AgIBr6 (Fm-3m) by r²SCAN → unit-cell volume (Z = 4) 1280 Å³
NaBiF6 (No. 225) by GGA-PBEsol → unit-cell volume 637.1 Å³, number of formula units Z 4
OsB2 (No. 194) by HSE06+D3 → unit-cell volume (6 atoms) 52.32 Å³
VMoO5F (Pm) by r2SCAN+rVV10 → unit-cell volume (Z = 1) 95.76 Å³
Sr5BiNi2O10 (No. 139) by r²SCAN → unit-cell volume 492.5 Å³, number of atoms in the cell 36
HoCoZn2P3 (Amm2) by GGA-PBE → unit-cell volume (28 atoms) 502.3 Å³
Sc2WOs3 (No. 164) by r²SCAN → unit-cell volume 94.98 Å³, number of atoms in the cell 6, volume per atom 15.83 Å³
Cd2OS (No. 122) by r²SCAN → unit-cell volume (16 atoms) 324.3 Å³